SrMgFe(PO4)2 (space group P-1) | r²SCAN+U | volume 11.9 A^3/atom
Y₂RhGe₂ (space group P4/mbm, no. 127) | r²SCAN | free-carrier plasma frequency 3.11 eV | RMS Fermi velocity 4.09 ×10⁵ m/s | ρ·λ 21.2 ×10⁻¹⁶ Ω m² | min. plasma freq. 3.07 eV | ħω_p (max) 3.19 eV | ρ × λ (best axis) 19.4 ×10⁻¹⁶ Ω m²
C54 RuAl₂, point defect Ge_Al | HSE | (+/0) defect level above the top of the valence band 0.58 eV | (+/0) defect level below the bottom of the conduction band 0.01 eV
C₁₂H₁₂EuNaO₁₂ (space group C222₁, no. 20) | r²SCAN+rVV10 shifted to the HSE06 gap | refractive index na at 589 nm 1.69 | nb(589 nm) 1.79 | refractive index for 589 nm light polarised parallel to the c-axis 1.58
CoPdN₃ (space group R3c, no. 161) | PET-OMAD-S (machine-learned potential) | volume 9.3 A^3/atom
RaLa₂F₈ (space group C2/m, no. 12) | r²SCAN shifted to the HSE06 gap | n(589 nm) at 30° from c 1.56 | refractive index at 589 nm in a direction 19° from the a axis 1.57 | nb(589 nm) 1.58
CuNbO₃ (space group C2/m, no. 12), point defect Ni_Nb, site multiplicity 4, Wyckoff letter h, frac. coords 0 0.2 0.5 | DD-RSH-CAM | (2-/3-) defect level above the top of the valence band 1.39 eV | (2-/3-) defect level below the bottom of the conduction band 1.73 eV
SnAs₄Se₇ (space group P3̄m1, no. 164) | MACE-MPA-0 (machine-learned potential) (remark: doubtful: it includes the strain energy of another functional's geometry) | ΔHf -0.14 eV per atom